DFT results

r²SCAN predicts that Ba3La2Sb4 in P21/c has a volume of 38.1 Å³ per atom.

PET-OMat-S (machine-learned potential) gives tetragonal Ga$_{3}$CrMn$_{2}$ in P4/mmm (remark: not the ground state) a C$_{44}$ of 83.51 GPa, a maximum zone-centre vibrational frequency of the computational cell of 259.1 cm-1, a ν$_{VRH}$ of 0.243, a v$_{L}$ (polycrystal) of 4.752 km/s, a v$_{t}$ (polycrystal) of 2.771 km/s and a Debye temperature derived from elastic moduli of 383.5 K.

r²SCAN predicts that TlSb(SO4)2 in P-3 has a volume of 15.7 Å³ per atom.

r²SCAN gives tetragonal InMn$_{4}$Hf$_{5}$ in P4/mmm a volume of 17.8 Å³ per atom.